Formula  Symmetry  Case  Method  Result
InGaBAs3  Imm2  -  PET-OMat-S (machine-learned potential)  θ<sub>D</sub>^el 318.9 K
cubic perovskite ThTaN<sub>3</sub>  -  -  r2SCAN+rVV10  density 11.49 g/cc; E<sub>hull</sub> (compound itself excluded from the hull) 227 meV per atom; cohesive energy 7.37 eV atom⁻¹
YZnSi  I-4m2  no spin  r2SCAN meta-GGA  shear modulus 66 GPa; elastic modulus 160 GPa
Y<sub>2</sub>BeC<sub>2</sub> (yttrium beryllium carbide)  I4/mmm  -  r2SCAN meta-GGA  ΔE<sub>f</sub> -0.4 eV atom⁻¹